Computed values

When trigonal Br6 Mg1 Pu1 Tl1 (P-31c, No. 163) is calculated with r²SCAN+U, the magnetic moment is 5.00 μB per formula unit.
We ran HSE06+D3 on orthorhombic Mo1 O3 Y1 (Pnma, No. 62) and found that its net moment is 0.00 μB/formula unit.
We ran r²SCAN+rVV10 on rhombohedral Bi1 Ir1 Se2 (R-3m, No. 166) and found that its total spin moment per formula unit is 0.00 μB.
We ran r²SCAN+rVV10 on orthorhombic C1 Ca4 N4 (Pnma, No. 62) and found that its total spin moment per formula unit is 0.00 μB.
When trigonal Cu1 Ni1 Sb2 (P-3m1, No. 164) is calculated with r2SCAN meta-GGA, the total spin moment is 0.00 μB/formula unit.
When cubic Al1 Sc3 (Pm-3m, No. 221) is calculated with r2SCAN meta-GGA, the net moment is 1.75 μB/formula unit.
We ran HISS on LiVTiSe4 (Cm) and found that its total magnetic moment per formula unit is 2.00 μB.
We ran r2SCAN meta-GGA on orthorhombic Co1 Ga3 (Pnma, No. 62) and found that its net magnetic moment is 0.00 μB per formula unit.
We ran r2SCAN meta-GGA on orthorhombic Ca2 Ga2 S5 (Pbca, No. 61) and found that its magnetic moment per formula unit is 0.00 μB.
We ran PW91+U on HgMnSeTe (P3m1) (remark: another spin order may be lower) and found that its magnetic moment is 5.0 μB/formula unit.
We ran r²SCAN+U+rVV10 on RbCoRuCl6 (C2) and found that its net magnetic moment is 0.00 μB per formula unit.
When rhombohedral Hf1 O3 Zn1 (R-3c, No. 167) is calculated with r2SCAN meta-GGA, the total magnetic moment is 0.00 μB per formula unit.
We ran DFT-LDA on tetragonal Ag1 Ca2 Co1 (P4/mmm, No. 123) (remark: another spin order may be lower) and found that its magnetic moment per formula unit is 0.58 μB.
We ran r²SCAN+rVV10 on CsAgHfTe2Se (P21/m) and found that its magnetic moment is 0.00 μB per formula unit.
When PdCl2 (P42/nmc) is calculated with r²SCAN+rVV10, the magnetic moment is 0.00 μB/formula unit.
When tetragonal Ge1 Hg1 Te4 Tl2 (I-42m, No. 121) is calculated with r²SCAN+rVV10, the total magnetic moment is 0.00 μB/formula unit.
When rhombohedral Ge7 Sn1 Te8 (R3m, No. 160) is calculated with r²SCAN+rVV10, the total spin moment is 0.00 μB per formula unit.
We ran r2SCAN meta-GGA on Th5Be4Ga2Si5 (P3m1) and found that its magnetic moment per formula unit is 0.00 μB.
When Cs2MgMnF6 (P4/mmm) is calculated with HSE06 hybrid DFT, the net magnetic moment is 0.00 μB/formula unit.
We ran r2SCAN meta-GGA on rhombohedral F6 K1 Rh1 (R-3m, No. 166) (remark: other calculations of this phase find no net moment) and found that its magnetic moment is 2.0 μB per formula unit.
We ran DFT (PBEsol) on trigonal Fe2 Pd1 Pt1 (P3m1, No. 156) (remark: another spin order may be lower) and found that its total spin moment is 6.25 μB/formula unit.
When Fe5Pd (F-43m) is calculated with r2SCAN meta-GGA, the total spin moment per formula unit is 14.39 μB.
We ran r2SCAN meta-GGA on Y2Se3 (Fddd) and found that its total spin moment is 0.00 μB per formula unit.
We ran DFT (PBEsol) on tetragonal Ru3 Sc1 Ti2 (P4/mmm, No. 123) and found that its total spin moment per formula unit is 0.00 μB.
We ran r2SCAN meta-GGA on TiTa7 (I4/mmm) and found that its magnetic moment per formula unit is 0.00 μB.
When cubic Ga5 Gd3 O12 (Ia-3d, No. 230) is calculated with PBE0 (remark: in its own antiferromagnetic order), the magnetic moment is 0.00 μB/formula unit.
When LaScSb (I4/mmm) is calculated with r2SCAN meta-GGA, the magnetic moment is 1.81 μB per formula unit.
When hexagonal Al3 B1 Ta2 Zr3 (P6₃/mcm, No. 193) is calculated with r2SCAN meta-GGA, the magnetic moment is 0.00 μB/formula unit.
We ran r2SCAN meta-GGA on rhombohedral Fe8 Ga1 Hf3 (R3m, No. 160) and found that its total magnetic moment is 15.30 μB per formula unit.
We ran HSE06 hybrid DFT on cubic Co1 O6 Ti1 Y2 (Fm-3m, No. 225) (remark: doubtful: the run may have ended in a false, metastable or unconverged electronic or spin state; another spin order may be lower) and found that its total magnetic moment is 0.94 μB per formula unit.
When monoclinic As2 Na1 Si2 (C2/m, No. 12) is calculated with r2SCAN meta-GGA, the net magnetic moment is 0.00 μB per formula unit.
We ran r²SCAN+U+rVV10 on monoclinic Br3 Mo1 S1 (C2/c, No. 15) and found that its magnetic moment per formula unit is 0.00 μB.